| formula | method | remark | result |
|---|---|---|---|
| molybdenum dioxide (101) [P4$_2$/mnm] on top of CaPdF$_6$(01$\bar{1}$2) [R$\bar{3}$] | r²SCAN+rVV10 | this method failed a lab check: work of separation | work of separation W$_{sep}$ 2.68 J m-2 |
| cadmium selenide (0001)A [P6$_3$mc] on top of BaMg$_2$P$_2$(0001) [P$\bar{3}$m1] | r²SCAN+rVV10 | - | work of separation W$_{sep}$ 1.12 J m-2; d$_{min}$ (film–substrate) 2.65 angstrom; interfacial dipole shift 0.901 eV |
| titanium digermanide (010) [Fddd] on top of cobalt(111) [Fm$\bar{3}$m] | r²SCAN+rVV10 | - | work of separation W$_{sep}$ 3.05 J m-2; d$_{min}$ (film–substrate) 2.37 angstrom; contact potential V$_c$ -0.51 eV |
| indium(101) [I4/mmm] on top of Ta$_5$B$_6$(111) [Cmmm] | r²SCAN+rVV10 | - | work of separation W$_{sep}$ 2.41 J m-2; d$_{min}$ (film–substrate) 2.44 angstrom; contact potential V$_c$ -0.392 eV |
| Fm-3m NbN(100) on R-3m RbLaS2(10-14) | r²SCAN+rVV10 | this method failed a lab check: work of separation | work of separation W$_{sep}$ 0.77 J m-2 |
| dimolybdenum boride (001) [I4/mcm] on top of barium magnesium fluoride (010) [Cmc2$_1$] | r²SCAN+rVV10 | this method failed a lab check: work of separation | work of separation W$_{sep}$ 0.65 J m-2 |
| scandium nitride (100) [Fm$\bar{3}$m] on top of aluminum nitride (10$\bar{1}$0) [P6$_3$mc] | r²SCAN+rVV10 | - | work of separation W$_{sep}$ 1.81 J m-2; d$_{min}$ (film–substrate) 1.98 angstrom; interfacial dipole shift -0.70 eV |
| R-3m MgAl2Se4(0001) on R-3m RbTbS2(0001) | r²SCAN+rVV10 | - | work of separation W$_{sep}$ 0.201 J m-2; d$_{min}$ (film–substrate) 3.78 angstrom; interfacial dipole shift 1.97 eV |
| platinum ditelluride (0001) [P$\bar{3}$m1] on top of molybdenum diselenide (0001) [P6$_3$/mmc] | r²SCAN+rVV10 | this method failed a lab check: work of separation | work of separation W$_{sep}$ 0.303 J m-2 |
| molybdenum dioxide (100) [P2$_1$/c] on top of gold(111) [Fm$\bar{3}$m] | r²SCAN+rVV10 | - | work of separation W$_{sep}$ 1.09 J m-2; d$_{min}$ (film–substrate) 2.31 angstrom; contact potential V$_c$ -0.878 eV |
| dimolybdenum carbide (101) [Pbcn] on top of barium orthoplumbate (112) [I4/mmm] | r²SCAN+rVV10 | this method failed a lab check: work of separation | work of separation W$_{sep}$ 3.49 J m-2 |
| Cmce Ga(111) on Fm-3m PbS(110) | r²SCAN+rVV10 | this method failed a lab check: work of separation | work of separation W$_{sep}$ 1.04 J m-2 |